Calculated properties

[r2SCAN meta-GGA] tetragonal MgRuTeO₆ [P4₂nm]: absolute value of the spin moment μ_S at the Ru site (SOC included) = 1.14 μB
[r²SCAN+rVV10] monoclinic K₃CeU₂S₆ [C2/m]: absolute value of the spin moment μ_S at the Ce site (SOC included) = 1.08 μB, absolute value of the spin moment μ_S at the U site (SOC included) = 2.40 μB, total spin magnetization with SOC = 6.76 μB per formula unit